First-principles data

[r2SCAN meta-GGA] Tc2FeGa3 [P4/mmm, No. 123]: net spin moment = 0.00 μB per atom
[r2SCAN+rVV10 shifted to the HSE06 gap] NaC3H2O3N3·H2O [P-1, No. 2]: static refractive index n(0) = 1.66, high-frequency dielectric constant = 2.75, index of refraction n for 589 nm light = 1.68, static electronic birefringence = 0.367, refractive-index anisotropy at 589 nm = 0.396, Abbe value = 39
[GGA-PBEsol] Pd2CuIn [P4/mmm, No. 123]: cell volume per atom = 15.0 Å^3/atom
[GGA-PBEsol] Hf2VWC4 [C2/m, No. 12]: ΔE_f = -0.63 eV/atom